r2SCAN+rVV10 predicts that Mo2 Se2 Te4 Zr1 (space group No. 156) has a unit cell volume (9 atoms) of 236.8 Å³.

GGA-PBE predicts that Br1 Ho1 O1 (space group No. 129) has a volume of the conventional unit cell (6 atoms) of 138.7 Å³.

MACE-MPA-0 (machine-learned potential) gives EuBi2O4I (space group P4/mmm) a unit cell volume of 155.6 Å³, a number of formula units Z of 1 and a volume per atom of 19.44 Å³.

GGA-PBEsol predicts that Cd2 Cu1 Ga1 Te4 (space group No. 82) has a conventional cell volume of 483.6 Å³ and a number of formula units Z of 2.